Computed values

According to r²SCAN+U, Ba2Cu3AmO6 (P4/mmm) has a mean Bader basin volume (Ba) of 23.8 Å³, a mean Bader basin volume (Cu) of 13.9 Å³, a mean Bader basin volume (Am) of 16.0 Å³ and a mean Bader basin volume (O) of 12.4 Å³.
At the r2SCAN level, Cs3Ba4(CO3)3F5 (P63mc) shows a mean Bader basin volume (Cs) of 35.8 Å³, a mean Bader basin volume (Ba) of 23.4 Å³, a mean Bader basin volume (C) of 3.2 Å³, a mean Bader basin volume (O) of 15.8 Å³ and a mean Bader basin volume (F) of 17.1 Å³.
According to r2SCAN, CaPdPtIn (F-43m) has a mean Bader basin volume (Ca) of 11.6 Å³, a mean Bader basin volume (Pd) of 20.9 Å³, a mean Bader basin volume (Pt) of 25.1 Å³ and a mean Bader basin volume (In) of 18.0 Å³.
At the r²SCAN+rVV10 level, Cs2PbYbCl6 (Fm-3m) shows a mean Bader basin volume (Cs) of 41.6 Å³, a mean Bader basin volume (Pb) of 23.1 Å³, a mean Bader basin volume (Yb) of 15.4 Å³ and a mean Bader basin volume (Cl) of 34.9 Å³.